{"compound": "wurtzite ZnO", "space_group": "P63mc", "system": "vacancy of Zn next to interstitial H", "method": "r2SCAN meta-GGA", "binding energy (positive if they attract) (v_Zn(-1) + H_i(+1) → v_Zn–H_i(0)) [eV]": 2.25, "binding energy (positive if they attract) (v_Zn(-2) + H_i(+1) → v_Zn–H_i(-1)) [eV]": 2.63}
{"compound": "NbCrIr6", "space_group": "P-6m2", "method": "r2SCAN meta-GGA", "states at the Fermi level [per eV per atom]": 0.59}
{"compound": "NiRh2ZnC", "space_group": "P4/mmm", "method": "r2SCAN meta-GGA", "field gradient Vzz (Zn) [×10²¹ V/m²]": -2.06, "field gradient's asymmetry (Zn)": 0.00, "quadrupole coupling size (Zn) [MHz]": 6.09, "highest NQR line (Zn) [MHz]": 1.83, "field gradient Vzz (C) [×10²¹ V/m²]": -0.14, "field gradient's asymmetry (C)": 0.00}
{"compound": "alpha-samarium(III) sulfide", "system": "temperature: 300 K", "method": "r2SCAN meta-GGA", "median speed (heat carriers along the best direction) [km/s]": 1.7, "median lifetime (heat carriers along the best direction) [ps]": 7.3}